Computed values

Compound  Symmetry  Theory  Colour parameter L*  CIE 1976 a* coordinate  CIELAB yellow-blue coordinate b*  CIELAB chroma
Ca3Pt2Ga4  #12  DFT-r2SCAN  78  -1  0.00  1
Y3Pt4In2  #12  DFT-r2SCAN  75  5  5  7
YPt3Si  #99  DFT-r2SCAN  80  1  5  5
Mn6NiPdN2  #123  DFT-r2SCAN  75  0.00  3  3
Y4MgRu2Zn  #166  DFT-r2SCAN  75  -6  2  6
SrMg3Zn  #11  DFT-r2SCAN  89  0.00  1  1
Ir3Au2In8  #65  DFT-r2SCAN  76  1  3  3
NbRu2Zn  #123  DFT-r2SCAN  82  -4  -2  4
FePd3  #166  DFT-r2SCAN  84  1  1  1
A-site-ordered BaLaMn2O6  -  r²SCAN+U  45  15  18  23
CuAuTe2  #122  r²SCAN+rVV10  85  -5  76  76
W3Mo  #166  DFT-r2SCAN  80  -1  3  3
Nb2IrTe6  #12  r²SCAN+rVV10  66  1  -5  5
ScZn11Ge  #12  DFT-r2SCAN  87  0.00  -1  1
LiGdPt4  #216  DFT-r2SCAN  83  -2  9  9
Zr9O2N4  P-3c1  DFT-r2SCAN  72  3  3  4
SmTiGe  #139  DFT-r2SCAN  74  0.00  8  8
SrMg6Ni6  #71  DFT-r2SCAN  78  8  4  8
Nb2Ir9Cu  #123  DFT-r2SCAN  83  1  -3  4
Sc2MgRh4Ga  #166  DFT-r2SCAN  74  7  3  8
La2NiIrGa  #129  DFT-r2SCAN  77  2  3  3
Mo2FeNi3  #194  DFT-r2SCAN  84  1  0.00  1
Zr2Be2Cd  #65  DFT-r2SCAN  77  0.00  0.00  0.00
MoPt3Si4  #62  DFT-r2SCAN  72  2  -1  2
VFe4Rh  #216  DFT-r2SCAN  81  -2  4  4
Zr3RhPt2In2Al  #38  DFT-r2SCAN  78  -1  3  4
Mg4Ag4Ga3  #12  DFT-r2SCAN  88  0.00  -4  4
antimony  #221  r²SCAN+rVV10  97  0.00  0.00  0.00
AgAu4  #87  DFT-r2SCAN  87  13  27  30
Sr2ThHfP4  #10  r²SCAN+rVV10  68  -2  10  10
Ca4Rh2Ag  #139  DFT-r2SCAN  79  0.00  8  8
Y3Ir2Zn9  #71  DFT-r2SCAN  81  3  8  9